Calculated properties

r2SCAN run on Rh₃MnZr₄ (#123) finished: lattice constant a = 3.289 Å, lattice constant c = 12.76 Å, density = 8.764 g/cm³, mean distance to the nearest neighbour = 2.798 Å, shortest distance between two atoms = 2.781 Å
r2SCAN run on Sn₃GeSi₂ (#8) finished: lattice constant a = 14.11 Å, lattice constant b = 4.284 Å, lattice constant c = 12.12 Å
r2SCAN run on delafossite AlAgO₂ (#166), Cd substituting for Al, 1 in every 7 substituted finished: lattice constant a = 2.949 Å, lattice constant c = 18.30 Å, mean distance from the doped site to its 6 nearest neighbours = 2.212 Å, change in volume per atom = 4.370 %